Computed values

| compound | symmetry | functional | total spin moment [μB per formula unit] |
|---|---|---|---|
| CeCoInCl$_6$ | Pc | r2SCAN+U | 0.00 |
| Hf6Co16Si7 | Fm-3m | r2SCAN meta-GGA | 0.00 |